First-principles data

formula & space group & system & method & median mean free path of heat carriers [nm] & median phonon group velocity (heat-carrying modes) [km/s] & median relaxation time of heat-carrying phonons [ps] \\
\hline
α-As2Se3 & - & 300 K & r2SCAN+rVV10 & 18 & 1.5 & 12 \\
rhombohedral Sr6ScAl(BO3)6 & R-3 & 600 K & r2SCAN & 12 & 3.3 & 3.4 \\
tetragonal Zn2TeSe & P-4m2 & 600 K & r2SCAN+rVV10 & 70 & 2.1 & 30 \\
monoclinic InGa2As3 & Cc & 300 K & r2SCAN+rVV10 & 270 & 2.5 & 100 \\
Cu(AsF6)2 & P-1 & at 300 K & r2SCAN+rVV10 & 8.1 & 1.9 & 3.8 \\
cubic Laves phase TaCr2 & - & 300 K & r2SCAN & 140 & 2.6 & 44 \\
triclinic Co2GeO3 & P-1 & 600 K & r2SCAN+U & 15 & 2.5 & 5.1 \\
trigonal Li2BaMg(PO4)2 & P-3 & 600 K & r2SCAN & 12 & 3.5 & 2.9 \\
Rb2CuBr2Cl2 & Cmce & at 300 K & r2SCAN+rVV10 & 10 & 1.6 & 5.3 \\
orthorhombic Sr2ZnAsP & Cmc2_1 & 300 K & r2SCAN+rVV10 & 5.3 & 1.8 & 3.0 \\
hexagonal Cu6GeNbS8 & P6_3mc & 300 K & r2SCAN & 140 & 2.2 & 57 \\
half-Heusler NbCoGe & - & 300 K & r2SCAN & 53 & 3.3 & 14 \\
monoclinic GdRuO4 & C2/c & 600 K & r2SCAN & 20 & 2.9 & 6.0 \\
trigonal Ba3ZnRu2O9 & P-3m1 & 300 K & r2SCAN & 21 & 2.9 & 6.2 \\
rhombohedral Ti8C5 & R-3m & 600 K & r2SCAN & 56 & 4.6 & 12 \\
Na2CaP2O7 & P-1 & at 300 K & r2SCAN & 5.6 & 2.6 & 2.1 \\
tetragonal BaSr2CaSb2O & I4mm & 300 K & r2SCAN+rVV10 & 24 & 2.1 & 11 \\
Ga4As3P & P-43m & at 600 K & r2SCAN & 150 & 2.8 & 48 \\
orthorhombic AlAsO4 & Cmmm & 300 K & r2SCAN & 70 & 5.1 & 12 \\
tetragonal CoGa3 & P4_2/mnm & 600 K & r2SCAN & 1.8 & 2.0 & 1.3 \\
rhombohedral CaGeF6 & R-3 & 300 K & r2SCAN & 8.9 & 2.4 & 3.6 \\
triclinic CaMgP2O7 & P-1 & 600 K & r2SCAN & 2.0 & 3.1 & 0.70 \\
jeremejevite (Al6(BO3)5F3) & - & 300 K & r2SCAN & 60 & 4.6 & 13 \\
triclinic LuMoO4Cl & P-1 & 300 K & r2SCAN & 22 & 2.4 & 8.3 \\